Computed values

| crystal | space group | theory | result |
|---|---|---|---|
| YAgTe2 | P-3m1, No. 164 | r2SCAN+rVV10 | unit cell volume (4 atoms) 113.4 Å³ |
| Pa2Pd2Sn | Cmmm, No. 65 | r2SCAN | unit cell volume (10 atoms) 217.9 Å³ |
| ZnHg3Se4 | P-43m | PBEsol | unit cell volume 217.6 Å³; number of atoms in the cell 8 |
| K4Fe3AlO8 | Cc | r2SCAN+U | unit cell volume (Z = 4) 958.7 Å³; volume per atom 14.98 Å³ |
| zinc tin nitride (ZnSnN2) | P-4m2, No. 115 | r2SCAN | unit cell volume 53.76 Å³; number of atoms in the cell 4 |
| GaAlAsBi | Pmc21, No. 26 | r2SCAN | unit cell volume (8 atoms) 217.5 Å³; volume per atom 27.18 Å³ |
| Ge7Si | Pmm2 | GFN1-xTB (tight binding) | unit cell volume 192.3 Å³; number of formula units Z 1 |
| Ti2TaVN6 | R3, No. 146 | r2SCAN | unit cell volume (hexagonal axes, Z = 3) 316.5 Å³ |
| Mo2WO9 | Cmmm, No. 65 | SevenNet-l3i5 (machine-learned potential) | unit cell volume 373.8 Å³; number of formula units Z 2; volume per atom 15.58 Å³ |
| KPdPtZn3 | P-6m2, No. 187 | r2SCAN | unit cell volume (Z = 1) 112.9 Å³ |
| cubic indium sesquioxide | - | r2SCAN | unit cell volume (80 atoms) 1048 Å³; volume per atom 13.10 Å³ |
| wurtzite magnesium telluride | P63mc, No. 186 | r2SCAN+rVV10 | unit cell volume 133.7 Å³; number of formula units Z 2; volume per atom 33.42 Å³ |
| Sc2Al | P63/mmc, No. 194 | r2SCAN | unit cell volume 127.8 Å³; number of formula units Z 2; volume per atom 21.30 Å³ |
| SrBe2Si2O7 | Pmn21 | PBEsol | unit cell volume 255.4 Å³; number of formula units Z 2 |
| C4H6O2Te2 | P-1, No. 2 | r2SCAN+D3(BJ) | unit cell volume (Z = 2) 366.8 Å³ |
| Na3AlS3 | P21/c, No. 14 | r2SCAN+rVV10 | unit cell volume (Z = 4) 607.0 Å³ |
| Al4P3As | R3m, No. 160 | PBE+D3(BJ) | unit cell volume (hexagonal axes) 501.6 Å³; number of formula units Z 3 |
| zinc-blende boron monophosphide | - | PBEsol | unit cell volume 92.66 Å³; number of atoms in the cell 8 |
| Hg4Zn2Se5Te | P3m1, No. 156 | PET-MAD-S 1.6 (machine-learned potential) | unit cell volume 339.1 Å³; number of formula units Z 1 |
| La3ZrIr2Rh2 | P4mm, No. 99 | PBEsol | unit cell volume 166.5 Å³; number of atoms in the cell 8 |
| cubic silver(I) phosphate | - | PBE | unit cell volume 227.7 Å³; number of formula units Z 2 |
| AlAsO4 | P2/c | r2SCAN+rVV10 | unit cell volume 105.0 Å³; number of atoms in the cell 12 |
| HgMg2Zn2SeTe4 | Cm, No. 8 | PET-OMAD-S (machine-learned potential) | unit cell volume 1202 Å³; number of formula units Z 4; volume per atom 30.06 Å³ |
| ScHf3 | Pmmn, No. 59 | r2SCAN | unit cell volume (8 atoms) 181.1 Å³; volume per atom 22.64 Å³ |
| Au6In | R-3, No. 148 | HSE06 | unit cell volume (hexagonal axes) 383.1 Å³; number of formula units Z 3 |
| HfCuIr2Co2Al2 | P-4m2, No. 115 | MACE-MPA-0 (machine-learned potential) | unit cell volume 110.0 Å³; number of formula units Z 1 |
| cubic perovskite lanthanum scandium oxide | - | PBEsol | unit cell volume (5 atoms) 65.39 Å³ |
| Hf3Ni2Al | Fd-3m | PBE | unit cell volume (Z = 16) 1606 Å³ |
| Sn5Si3 | P3m1 | PBEsol | unit cell volume 229.6 Å³; number of formula units Z 1; volume per atom 28.70 Å³ |
| V3CrRu4 | Im-3m, No. 229 | PET-OMat-S (machine-learned potential) | unit cell volume (16 atoms) 216.7 Å³ |
| Na9(N3)Cl8 | C2/m, No. 12 | r2SCAN | unit cell volume (Z = 2) 832.4 Å³ |
| Ni5Cu3 | R-3m, No. 166 | PBEsol | unit cell volume (hexagonal axes, 24 atoms) 256.2 Å³ |